DFT results

Crystal, Symmetry, Functional, Result
triclinic C14H14Cl2CuN2O2, "P-1, triclinic", r2SCAN+rVV10, principal component of the electric field gradient at the chlorine site 11.5 ×10²¹ V/m²; EFG asymmetry parameter η at the Cl site 0.13; abs(C_Q) for Cl 22.8 MHz; highest Cl NQR frequency 11.4 MHz
monoclinic K3La2BiTe6, "C2/m, monoclinic", r2SCAN+rVV10, formation energy from the elements -1.40 eV per atom
monoclinic Sc6SiS5, "C2/m, monoclinic", r²SCAN, real part of the relative permittivity at 633 nm 2.4; imaginary dielectric function ε_2(633 nm) 3.6
tetragonal Zr5Te4, "I4/m, tetragonal", r²SCAN, calculated density 7.01 g cm⁻³; energy above the lowest-energy combination of other phases -21 meV/atom; cohesive energy 5.13 eV per atom; DOS at the Fermi level 0.62 per eV per atom